Calculations on Al4Te3SeAt4 (P1) (under an applied pressure of 0.5 GPa) with DFT (LDA) yield a volume of 34 Å³ per atom. Calculations on YScMnNiIr (Cc) with DFT-r2SCAN yield a volume of 18 Å³ per atom. Calculations on Ga3V5 (I-4m2) with DFT-r2SCAN yield a volume of 14 Å³ per atom. With DFT (LDA), we obtain for HfTiNbSn (P4mm) a volume of 18 Å³ per atom. With mBEEF, we obtain for AgY2C (R-3m) a volume of 21 Å³ per atom. Calculations on LuAgMo2O8 (P-3m1) with DFT-HSE06 yield a volume of 17 Å³ per atom. Calculations on ScBiS3 (P-1) (P-1 order with 75% unlike pairs) with DFT-r2SCAN yield a volume of 25 Å³ per atom. Calculations on CdBa2Sb2 (Cmc21) with DFT-PBEsol yield a volume of 37 Å³ per atom. With r2SCAN+rVV10, we obtain for Eu2O3H2 (P-3m1) a volume of 13 Å³ per atom. With SCAN, we obtain for L12 Pd3Pt (Pm-3m) ((001) in-plane biaxial strain of -1%) a volume of 15 Å³ per atom. Calculations on Ni3GeSe5 (P2/m) with DFT-r2SCAN yield a volume of 18 Å³ per atom. Calculations on Sc2Mg2Cu3 (R-3m) with DFT-r2SCAN yield a volume of 18 Å³ per atom.